{"formula": "MgZnS2", "sg": "Pna21", "case": "wavelength: 1064", "xc": "crystal optics for second-harmonic generation (r²SCAN's bands, shifted to HSE06's gap)", "birefringence at 1064 nm": 0.022, "shortest phase-matched harmonic [nm]": 924}